DFT results

Q: What does r2SCAN give for Ba2Mn3Sb2Te2 [P-4m2, #115]?
A: The mass density is 5.57 g cm⁻³, the energy above the convex hull of competing phases is 78 meV per atom and the E_coh is 3.57 eV atom⁻¹.

Q: What does r2SCAN give for CoHf2P [P2_1/m, #11]?
A: The mass density is 11.57 g cm⁻³, the energy above the convex hull of competing phases is 22 meV per atom, the E_coh is 6.13 eV atom⁻¹ and the N(EF) is 0.60 per eV per atom.

Task: estimate the r2SCAN result for O4SrW [Cmcm, #63].
Answer: mass density 5.56 g cm⁻³, energy above the convex hull of competing phases 76 meV per atom and E_coh 6.33 eV atom⁻¹
Measurements on O4SrW (scheelite, I41/a) find a density of 6.35 g/cm³ (calculated from X-ray cell).

Task: estimate the r2SCAN+U result for Cl2CrFLi [Pmmm, #47].
Answer: mass density 2.91 g cm⁻³ and energy above the convex hull of competing phases 390 meV per atom

Q: What does rev-vdW-DF2 give for Br6Na2Zr [P-31m, #162]?
A: The mass density is 3.80 g cm⁻³.

Q: What does r2SCAN give for CrF3 [Fd-3m, #227]?
A: The mass density is 2.76 g cm⁻³, the energy above the convex hull of competing phases is 18 meV per atom and the E_coh is 4.62 eV atom⁻¹.
When CrF3 (R-3c) is measured, the cohesive energy is 4.35 eV per atom (heats of formation). When CrF3 (rhombohedral, R-3c) is measured, the density is 3.8 g/cm³.

Q: What does r2SCAN give for AuGa4Pd [R-3m, #166]?
A: The mass density is 8.89 g cm⁻³, the energy above the convex hull of competing phases is 3 meV per atom, the E_coh is 3.49 eV atom⁻¹ and the N(EF) is 0.35 per eV per atom.

Q: What does r2SCAN give for Bi2FeO14Os3 [C2/m, #12]?
A: The mass density is 8.10 g cm⁻³, the energy above the convex hull of competing phases is 142 meV per atom, the E_coh is 4.75 eV atom⁻¹ and the N(EF) is 0.28 per eV per atom.

Task: estimate the r2SCAN+D3 result for trigonal I3Sb.
Answer: mass density 5.00 g cm⁻³ and energy above the convex hull of competing phases -168 meV per atom
Experiment gives it a density of 4.85 g/cm³ (299 K).

Task: estimate the r2SCAN result for Li7NiN2 [R-3m].
Answer: mass density 1.63 g cm⁻³, energy above the convex hull of competing phases 39 meV per atom, E_coh 2.84 eV atom⁻¹ and N(EF) 0.25 per eV per atom

Q: What does r2SCAN give for Ge3MnNd [Cm, #8]?
A: The mass density is 7.10 g cm⁻³, the energy above the convex hull of competing phases is 152 meV per atom and the N(EF) is 0.44 per eV per atom.

Q: What does BEEF-vdW give for wurtzite BeO [P63mc]?
A: The mass density is 2.92 g cm⁻³.
Measurements on it find a density of 3.01 g/cm³ (theoretical density).

Task: estimate the r2SCAN+U result for Ca2CrNbO6 [P2_1/c, #14].
Answer: mass density 4.65 g cm⁻³ and energy above the convex hull of competing phases -26 meV per atom

Task: estimate the r2SCAN+rVV10 result for Ca2InSbTe4 [Cmmm, #65].
Answer: mass density 5.37 g cm⁻³, energy above the convex hull of competing phases 58 meV per atom, E_coh 3.54 eV atom⁻¹ and N(EF) 0.00 per eV per atom

Q: What does r2SCAN give for alpha-N3Rb?
A: The mass density is 2.84 g cm⁻³, the energy above the convex hull of competing phases is -19 meV per atom and the E_coh is 3.96 eV atom⁻¹.
As measured, it has a density of 2.788 g/cm³ (293 K).

Q: What does r2SCAN+rVV10 give for Cl2S2Ta [C2/m, #12]?
A: The mass density is 4.88 g cm⁻³, the energy above the convex hull of competing phases is 25 meV per atom and the E_coh is 4.66 eV atom⁻¹.

Q: What does r2SCAN give for Cl4Cs2SeZr [P4/mmm, #123]?
A: The mass density is 3.28 g cm⁻³, the energy above the convex hull of competing phases is 24 meV per atom and the E_coh is 3.99 eV atom⁻¹.

Q: What does r2SCAN+rVV10 give for As2Au3CsK [P-3m1, #164]?
A: The mass density is 6.79 g cm⁻³ and the E_coh is 3.16 eV atom⁻¹.

Q: What does r2SCAN+rVV10 give for Cl6Cs2MgSc [P-6m2, #187]?
A: The mass density is 3.28 g cm⁻³, the energy above the convex hull of competing phases is 16 meV per atom and the E_coh is 3.90 eV atom⁻¹.

Task: estimate the r2SCAN result for CsOs2B2 [I4/mmm].
Answer: mass density 8.48 g cm⁻³, energy above the convex hull of competing phases 240 meV per atom, E_coh 5.83 eV atom⁻¹ and N(EF) 0.47 per eV per atom

Task: estimate the r2SCAN+rVV10 result for Ac2PdSb2Te2 [P4mm, #99].
Answer: mass density 8.20 g cm⁻³, energy above the convex hull of competing phases 54 meV per atom, E_coh 4.57 eV atom⁻¹ and N(EF) 0.32 per eV per atom

Task: estimate the r2SCAN+D4 result for ClPtTe [P2_1/c, #14].
Answer: mass density 7.68 g cm⁻³ and energy above the convex hull of competing phases 78 meV per atom

Q: What does r2SCAN give for RbFeCl3 [I4132]?
A: The mass density is 3.33 g cm⁻³ and the E_coh is 3.35 eV atom⁻¹.

Q: What does r2SCAN+rVV10 give for Cs2CaScI6 [Imm2]?
A: The mass density is 4.37 g cm⁻³, the energy above the convex hull of competing phases is 8 meV per atom and the E_coh is 3.34 eV atom⁻¹.

Task: estimate the r2SCAN+rVV10 result for As4INaO6 [P6/mmm, #191].
Answer: mass density 4.26 g cm⁻³ and E_coh 3.98 eV atom⁻¹

Task: estimate the rev-vdW-DF2 result for AgI2In [I4/mcm, #140].
Answer: mass density 6.02 g cm⁻³ and energy above the convex hull of competing phases 20 meV per atom

Q: What does PBEsol give for Cr3Si-type Nb3Sb?
A: The mass density is 9.260 g cm⁻³, the avg. NN distance rNN is 2.696 Å, the unit-cell parameter a is 5.237 Å and the mean distance between the antimony site and the 12 closest atoms is 2.928 Å.
When it is measured, the density is 9.126 g/cm³ (β-W) and a = 5.262 Å (A15).

Task: estimate the r2SCAN+rVV10 result for AgCd2CsP2 [C2/m, #12].
Answer: mass density 5.65 g cm⁻³ and E_coh 2.53 eV atom⁻¹

Task: estimate the r2SCAN result for LuZnF5 [I-4].
Answer: mass density 4.99 g cm⁻³ and E_coh 4.96 eV atom⁻¹

Q: What does r2SCAN give for O3Rh2(II)?
A: The mass density is 8.31 g cm⁻³, the energy above the convex hull of competing phases is -33 meV per atom and the E_coh is 4.77 eV atom⁻¹.
In experiments on it, the density is 8.36 g/cm³ (II, orthorhombic Pbna, 298 K, X-ray density).

Q: What does r2SCAN+rVV10 give for Rb4Ag2PbBi [Amm2]?
A: The mass density is 5.20 g cm⁻³, the energy above the convex hull of competing phases is 102 meV per atom, the E_coh is 2.14 eV atom⁻¹ and the N(EF) is 0.06 per eV per atom.

Q: What does PBEsol give for PbBeGeO4 [I-4]?
A: The mass density is 6.22 g cm⁻³.